Within r²SCAN+U, Mg5MnO6 (space group C2/m) is found to have a net magnetic moment per formula unit of 0.00 μB.
Within r2SCAN, Cd$_3$(BO$_3$)As (space group P6$_3$/mmc) is found to have a net magnetic moment per formula unit of 0.00 μB.
Within HSE06+D3, TmBiTe$_3$ (space group R3m) (remark: 4f moments left out) is found to have a net magnetic moment per formula unit of 0.00 μB.
Within vdW-DF-cx, Co$_3$Cu$_3$Sn$_2$ (space group Pmmm) (remark: another spin order may be lower) is found to have a net magnetic moment per formula unit of 1.31 μB.
Within HSE12, scheelite-type samarium orthoarsenate (remark: other calculations of this phase find no net moment) is found to have a net magnetic moment per formula unit of 5.00 μB.
Within r2SCAN, Hf2(CN2)F6 (space group P4/mbm) is found to have a net magnetic moment per formula unit of 0.00 μB.
NbPo$_2$ (space group R3m) was studied in r²SCAN+rVV10, where its net magnetic moment per formula unit equals 1.0 μB.
Within r2SCAN, BaIn2As2 (space group P2/m) is found to have a net magnetic moment per formula unit of 0.00 μB.
CsSmCdS$_3$ (space group Cmcm) was studied in r2SCAN (remark: 4f moments left out), where its net magnetic moment per formula unit equals 0.00 μB.
Within r2SCAN, Sr$_2$CoZnO$_2$Se$_2$ (space group P3m1) (remark: other calculations of this phase find no net moment) is found to have a net magnetic moment per formula unit of 3.00 μB.
Within PBEsol, Ba$_3$Ti$_2$MnO$_9$ (space group P-3m1) (remark: other calculations of this phase find no net moment) is found to have a net magnetic moment per formula unit of 3.0 μB.
Cs$_3$SrV$_2$F$_9$ (space group P-3m1) was studied in r²SCAN+U, where its net magnetic moment per formula unit equals 0.00 μB.